TaTi in Pmmn / r2SCAN / cell volume (Z = 4) 140.9 Å³